{"formula": "Cr₃RhP₄", "sg": "Pm", "xc": "DFT-r2SCAN", "mean Bader basin volume (Cr) [Å³]": 9.7, "mean Bader basin volume (Rh) [Å³]": 14.7, "mean Bader basin volume (P) [Å³]": 16.5}
{"formula": "NaTaCl₆", "sg": "P2₁/c", "xc": "r2SCAN+rVV10", "mean Bader basin volume (Na) [Å³]": 9.2, "mean Bader basin volume (Ta) [Å³]": 10.8, "mean Bader basin volume (Cl) [Å³]": 30.1}
{"formula": "TlAgUS₃", "sg": "Cmcm", "xc": "r2SCAN+rVV10", "mean Bader basin volume (Tl) [Å³]": 28.9, "mean Bader basin volume (Ag) [Å³]": 18.7, "mean Bader basin volume (U) [Å³]": 19.4, "mean Bader basin volume (S) [Å³]": 26.4}
{"formula": "ErCo₆Ge₆", "sg": "P6/mmm", "xc": "DFT-r2SCAN", "mean Bader basin volume (Er) [Å³]": 13.7, "mean Bader basin volume (Co) [Å³]": 11.5, "mean Bader basin volume (Ge) [Å³]": 14.9}